Computed values

PdRuF6 (space group R-3), +1% biaxial strain in the (0001) plane by DFT-r2SCAN -> out-of-plane strain ε_⊥ for the (0001) orientation -0.886 %
Cs4ZnP2 (space group R-3m), (0001) in-plane biaxial strain of -1.6% by DFT-r2SCAN -> out-of-plane strain ε_⊥ for the (0001) orientation 0.674 %
BiTeF (space group P6_3mc), (0001) in-plane biaxial strain of -1% by DFT-r2SCAN -> out-of-plane strain ε_⊥ for the (0001) orientation 1.265 %
CdZnSe2 (space group P3m1), -1.2% biaxial strain in the (0001) plane by DFT-PBEsol -> out-of-plane strain ε_⊥ for the (0001) orientation 0.889 %
HfPt3S8 (space group P-3m1), (0001) in-plane biaxial strain of -1.5% by r2SCAN+D3(BJ) -> out-of-plane strain ε_⊥ for the (0001) orientation 2.210 %
Sc2SeTe2 (space group R-3m), +0.8% biaxial strain in the (0001) plane by r2SCAN+rVV10 -> out-of-plane strain ε_⊥ for the (0001) orientation -0.437 %